Calculated properties

## tetragonal TaV3P2 (tantalum vanadium phosphide) (space group No. 107)
HSE06 results
lowest optical phonon at the zone centre (negative if imaginary): 133.0 cm⁻¹

## orthorhombic Mn-Co compound MnCo (space group No. 51), ε_biax = +1% in the (001) plane
GGA-PBEsol results
lowest optical phonon at the zone centre (negative if imaginary): 156.8 cm⁻¹

## PbLaNaSeTe2 (space group Cmcm)
PET-OMAD-S (machine-learned potential) results
lowest optical phonon at the zone centre (negative if imaginary): -25.60 cm⁻¹

## tetragonal magnesium telluride (MgTe) (space group No. 136)
PET-OMat-S (machine-learned potential) results
lowest optical phonon at the zone centre (negative if imaginary): 19.08 cm⁻¹
mean lattice thermal conductivity at 300 K: 4.348 W/(m K)
lattice thermal conductivity across the c axis at 300 K: 3.914 W/(m K)
lattice thermal conductivity along the c axis at 300 K: 5.215 W/(m K)
mean lattice thermal conductivity at 300 K with a single isotope of each element: 4.455 W/(m K)

## trigonal Al2B6N5P3 (space group No. 156)
GFN1-xTB (tight binding) results
lowest optical phonon at the zone centre (negative if imaginary): 81.18 cm⁻¹

## trigonal TiSb2Rh9 (space group No. 164)
PET-OMAD-S (machine-learned potential) results
lowest optical phonon at the zone centre (negative if imaginary): 77.74 cm⁻¹

## orthorhombic La-Cu-Ga-Al compound LaCuGa2Al (space group No. 44)
SevenNet-l3i5 (machine-learned potential) results
lowest optical phonon at the zone centre (negative if imaginary): 51.34 cm⁻¹

## α-tetraphosphorus pentasulfide
rVV10 results
lowest optical phonon at the zone centre (negative if imaginary): 32.62 cm⁻¹

## cubic barium hexafluorostannate (BaSnF6) (space group No. 225)
HSE06 results
lowest optical phonon at the zone centre (negative if imaginary): 18.90 cm⁻¹

## monoclinic ordered In1.5Al0.5S3 (space group No. 8), +3.6% shear, axes [100] and [010]
HSE06+D3(BJ) results
remark: doubtful: the cells may differ in a second way, such as a distortion that only some of them made, so their differences needn't come from the stated change
lowest optical phonon at the zone centre (negative if imaginary): 23.89 cm⁻¹

## tetragonal Cu6Zn2N (copper zinc nitride) (space group No. 123)
SevenNet-0 (machine-learned potential) results
lowest optical phonon at the zone centre (negative if imaginary): 39.52 cm⁻¹

## L21 SnCo2Sc
r²SCAN results
lowest optical phonon at the zone centre (negative if imaginary): 184.3 cm⁻¹